Computed values

With PET-OMAD-S (machine-learned potential), we obtain for L12 lanthanum tristannide (LaSn3) a mean linear thermal expansion coefficient at 300 K of 18.35 10⁻⁶/K, a mean Grüneisen parameter at 300 K of 2.100, a heat capacity at constant pressure at 300 K of 101.68 J/(mol K) and an entropy at 298.15 K of 197.32 J/(mol K). When it is measured, the linear thermal expansion coefficient is 18.8 10⁻⁶/K (293 K). Calculations on fluorite-type strontium chloride (SrCl2) with LDA yield a lowest optical phonon at the zone centre (negative if imaginary) of 155.7 cm⁻¹, a mean linear thermal expansion coefficient at 300 K of 19.70 10⁻⁶/K, a mean Grüneisen parameter at 300 K of 1.730, a heat capacity at constant pressure at 300 K of 73.80 J/(mol K) and an entropy at 298.15 K of 109.32 J/(mol K). When it is measured, the linear thermal expansion coefficient is 24.2 10⁻⁶/K (300 K, cast, smoothed values, fused quartz push-rod dilatometry), the heat capacity is 76 J/(mol K) (298 K) and the standard entropy is 114.8 J/(mol K) (298.15 K). With a learned potential, harmonic, on a structure that the potential relaxed and DFT didn't, we obtain for ordered AgIn<sub>0.5</sub>Ga<sub>0.5</sub>Se<sub>2</sub> (I-4) (element: Ag) a ratio of the lowest phonon gap's upper edge to its lower (1 if there is no gap) by a learned potential of 1.05, a zero-point energy by a learned potential of 25.4 meV per atom, a vibrational entropy at 298 K by a learned potential of 166.4 J/(mol K), a mean frequency of Ag's vibrations by a learned potential of 77 cm⁻¹ and a root-mean-square displacement of Ag along one axis at 298 K by a learned potential of 0.185 Å. Calculations on D022 NbAl3 (I4/mmm) with PBEsol yield a lowest optical phonon at the zone centre (negative if imaginary) of 174.4 cm⁻¹, a mean linear thermal expansion coefficient at 300 K of 8.718 10⁻⁶/K, a thermal expansion coefficient across the c axis at 300 K of 8.162 10⁻⁶/K, a thermal expansion coefficient along the c axis at 300 K of 9.830 10⁻⁶/K, a mean Grüneisen parameter at 300 K of 1.509 and a heat capacity at constant pressure at 300 K of 88.48 J/(mol K). Calculations on Mg2MnWO6 (R3, rhombohedral) with PET-OMat, harmonic (on a structure that the potential relaxed and DFT didn't) yield a ratio of the lowest phonon gap's upper edge to its lower (1 if there is no gap) by a learned potential of 1.07, a zero-point energy by a learned potential of 66.4 meV per atom, a vibrational entropy at 298 K by a learned potential of 186 J/(mol K) and a harmonic heat capacity at 298 K by a learned potential of 192 J/(mol K). With PBEsol, quasi-harmonic to first order, at constant pressure, with the electrons' part, if any, we obtain for AlSiCN (P3m1) a heat capacity at constant pressure at 300 K by PBEsol of 58.4 J/(mol K). Calculations on ScNb2B4C (R-3m) with PBEsol, harmonic yield a ratio of the lowest phonon gap's upper edge to its lower (1 if there is no gap) by PBEsol of 1.14, a zero-point energy by PBEsol of 88.7 meV per atom, a vibrational entropy at 298 K by PBEsol of 101.6 J/(mol K) and a harmonic heat capacity at 298 K by PBEsol of 129.6 J/(mol K). With a learned potential, harmonic, on a structure that the potential relaxed and DFT didn't, we obtain for MoTeO6 (R-3) a ratio of the lowest phonon gap's upper edge to its lower (1 if there is no gap) by a learned potential of 1.04, a zero-point energy by a learned potential of 75.9 meV per atom and a vibrational entropy at 298 K by a learned potential of 134.4 J/(mol K). With PBEsol, we obtain for NaCl-type tin monoselenide (SnSe) a mean linear thermal expansion coefficient at 300 K of 20.61 10⁻⁶/K, a heat capacity at constant pressure at 300 K of 51.14 J/(mol K) and an entropy at 298.15 K of 94.08 J/(mol K). Experiment gives SnSe (Pnma) a standard entropy of 86.2 J/(mol K) (298 K). Experiment gives SnSe (α, Pnma) a heat capacity of 51.91 J/(mol K) (298.15 K). Calculations on tetragonal silver thiogallate (AgGaS2) with a learned potential, harmonic, at constant volume, on a structure that the potential relaxed and DFT didn't yield a harmonic heat capacity at 298 K by a learned potential of 90.0 J/(mol K). As measured, AgGaS2 (I-42d) has a heat capacity of 97.6 J/(mol K) (292 K). With PBEsol, we obtain for ordered Hg<sub>0.5</sub>Zn<sub>0.5</sub>S (R3m) a lowest optical phonon at the zone centre (negative if imaginary) of 38.05 cm⁻¹, a mean linear thermal expansion coefficient at 300 K of 5.150 10⁻⁶/K, a mean Grüneisen parameter at 300 K of 0.595, a heat capacity at constant pressure at 300 K of 46.24 J/(mol K) and an entropy at 298.15 K of 73.06 J/(mol K). With PBEsol, we obtain for Be<sub>2</sub>CaAs<sub>2</sub> (P-3m1) a lowest optical phonon at the zone centre (negative if imaginary) of 84.06 cm⁻¹, a mean linear thermal expansion coefficient at 300 K of 11.13 10⁻⁶/K, a thermal expansion coefficient across the c axis at 300 K of 10.01 10⁻⁶/K, a thermal expansion coefficient along the c axis at 300 K of 13.37 10⁻⁶/K, a mean Grüneisen parameter at 300 K of 1.219 and a heat capacity at constant pressure at 300 K of 108.10 J/(mol K). With a learned potential, quasi-harmonic to first order, at constant pressure, on a structure that the potential relaxed and DFT didn't, we obtain for AlMn<sub>4</sub>B<sub>4</sub> (Immm) a heat capacity at constant pressure at 300 K by a learned potential of 162.0 J/(mol K). With PET-MAD, harmonic, at constant volume, on a structure that the potential relaxed and DFT didn't, we obtain for SrLi<sub>8</sub>Si (R-3m) (element: Sr) a harmonic heat capacity at 298 K by a learned potential of 221 J/(mol K). With PBEsol, quasi-harmonic to first order, at constant pressure, with the electrons' part, if any, we obtain for ZnAu2RhO4 (P2/m) a heat capacity at constant pressure at 300 K by PBEsol of 163.2 J/(mol K). With PBEsol, we obtain for GaBP<sub>2</sub> (P-4m2) an entropy at 298.15 K of 73.60 J/(mol K).